tetragonal MgAl$_4$ [No. 87]; DFT (r2SCAN); volume of the unit cell: 170.5 Å³; number of formula units Z: 2; volume per atom: 17.05 Å³
NbNi2 [Cmcm]; MACE-MPA-0 (machine-learned potential); volume of the unit cell: 160.5 Å³; number of formula units Z: 4
CaRhO3 [C2/m]; DFT (r2SCAN); volume of the unit cell: 274.8 Å³; number of formula units Z: 4; volume per atom: 13.74 Å³
monoclinic Ga$_2$AlAsSe$_3$ [No. 8]; DFT (r2SCAN); volume of the unit cell: 343.5 Å³; number of atoms in the cell: 14
K2TiTeO6 [Amm2]; SevenNet-0 (machine-learned potential); volume of the unit cell: 258.4 Å³; number of formula units Z: 2; volume per atom: 12.92 Å³
monoclinic Mg$_2$Zn$_3$Se$_3$TeS [No. 8]; DFT-PBEsol; volume of the unit cell: 483.3 Å³; number of atoms in the cell: 20
tetragonal La$_4$SbO$_4$Cl$_2$ [No. 139]; r²SCAN+rVV10; volume of the unit cell: 460.2 Å³; number of formula units Z: 2
monoclinic AgSb [No. 11]; DFT (r2SCAN); volume of the unit cell: 89.82 Å³; number of formula units Z: 2